LiNdTi2O6 (Pmc21) by DFT (r2SCAN) (remark: signs depend on the cell's orientation) → ionic Pockels coefficient r33 -15.9 pm/V, ionic Pockels coefficient r51 -12.7 pm/V, ionic Pockels coefficient r13 -6.99 pm/V, ionic Pockels coefficient r23 -5.95 pm/V, ionic Pockels coefficient r42 -5.69 pm/V
CaAg4In8 (I4/mmm) by DFT (r2SCAN) → unscreened intraband plasma energy 5.27 eV, lowest plasmon energy 10.87 eV, −ε_1/ε_2 at 633 nm 1.0, solar-weighted absorptance of an optically thick sample 21 %, luminous transmittance T_lum for a 10 nm thin film 16 %, hyperbolic bandwidth 0.00 eV
B-tantalum(V) oxide (C2/c, monoclinic), aluminum replacing tantalum (Al_{Ta}) by hybrid DFT (HSE06) (remark: further charges may be stable) → ZPL energy for electron capture by the -1 charge state 3.44 eV, reorganization energy for electron capture by the q = -1 defect 1.75 eV, average phonon energy for electron capture in charge state -1 55 meV, lower bound to the Huang-Rhys S factor for electron capture at a centre in charge state -1 32.1, classical nonradiative multiphonon (NMP) barrier for electron capture in charge state -1 0.41 eV, peak photon energy emitted if electron capture by the -1 charge state is radiative 1.69 eV
monoclinic Th2CeLi3Te6 (C2/m, monoclinic) by r2SCAN+rVV10 → size of the spin moment per cerium atom with spin-orbit interaction included 1.09 Bohr magnetons
monoclinic PbTiO3 (lead titanium oxide) (P21/m, monoclinic) by DFT (r2SCAN) → elastic stiffness constant C46 -4.9 GPa
orthorhombic RuNiLiO4 (Imma, orthorhombic) by r2SCAN+U → maximum local moment m_max 1.55 Bohr magnetons, magnetization 0.16 T, absolute spin polarisation at the Fermi level 100 %, energy gain of the FM state over the most stable alternative spin configuration -116 meV per magnetic atom
trigonal LaGeSbO6 (P312, trigonal) by DFT (r2SCAN) → rms vibrational amplitude of lanthanum along a single axis at T = 0 K 0.035 angstrom, rms vibrational amplitude of germanium along a single axis at T = 0 K 0.034 angstrom, rms vibrational amplitude of antimony along a single axis at T = 0 K 0.030 angstrom, rms vibrational amplitude of oxygen along a single axis at T = 0 K 0.055 angstrom
monoclinic CaRbGeBr5 (C2/c, monoclinic) by r2SCAN+rVV10 → average electron effective mass 1.40 m_e
quartz-type gallium orthoarsenate, neutral missing gallium atom (V_{Ga}), in the gallium-rich limit by DFT (r2SCAN) → unrelaxed E_form 11.21 eV, ΔM_tot 1 Bohr magnetons
tetragonal Ca2LiNS (P4/mmm, tetragonal) by DFT (r2SCAN) → volume 18 A^3/atom
monoclinic GaFeLa2O6 (P21/c, monoclinic), temperature: 600 K by r2SCAN+U → median free path ℓ of the phonons that carry heat 21 nm, median phonon group velocity (heat-carrying modes) 3.1 km/s, median lifetime of heat-carrying phonons 5.7 ps
Mg7Sc (Fm-3m), Y substituting for Sc, 1 in 8 by optB88-vdW (remark: doubtful: it includes the strain energy of another functional's geometry) → energy of substitution -0.1 eV
monoclinic AlVO4 (aluminum orthovanadate) (C2/m, monoclinic), aluminum self-interstitial (Al_{i}) by hybrid DFT (HSE06) → (3+/2+) charge transition level above the VBM 1.60 eV, (3+/2+) charge transition level below the CBM 2.27 eV, (2+/0) charge transition level above the VBM 2.36 eV, (2+/0) charge transition level below the CBM 1.51 eV
tetragonal PbInPt (P4/nmm, tetragonal) by hybrid DFT (HSE06) → ΔE_f -0.5 eV/atom
monoclinic Bi2Ga2In3 (C2/m, monoclinic) by r2SCAN+rVV10 → average atomic basin volume of indium from Bader analysis 26.9 Å^3, average atomic basin volume of gallium from Bader analysis 20.8 Å^3, average atomic basin volume of bismuth from Bader analysis 35.0 Å^3
tetragonal IrRh2Mg5 (I4/mmm, tetragonal) by DFT (r2SCAN) → plasma frequency 4.43 eV, √⟨v_F²⟩ 5.82 ×10⁵ m/s, ρλ 15.5 ×10⁻¹⁶ Ω m², lowest plasma frequency ω_p 3.92 eV, maximum plasma energy ħω_p 5.31 eV, resistivity–mean free path product along the best axis 11.2 ×10⁻¹⁶ Ω m²